DFT results

orthorhombic B$_{2}$SO$_{6}$ (Fdd2, No. 43) was studied in PBE0, where its cell volume (72 atoms) equals 720.0 Å³.
Within vdW-DF2, rhombohedral Al$_{3}$InSb$_{2}$As$_{2}$ (R3m, No. 160) is found to have a cell volume (hexagonal axes, 24 atoms) of 735.1 Å³.